r2SCAN+U run on LiCoMnO4 [Imma, no. 74] finished: largest atomic moment = 2.66 μB, magnetisation = 0.00 T, lead of parallel spins over the best other order = -1.5 meV per magnetic atom
DFT (r2SCAN) run on Sc2RuAl3 [P63/mmc] (remark: the magnetic order is undecided) finished: largest atomic moment = 0.13 μB, magnetisation = 0.05 T, size of the spin polarisation at Fermi level = 21 %, lead of parallel spins over the best other order = 1 meV per magnetic atom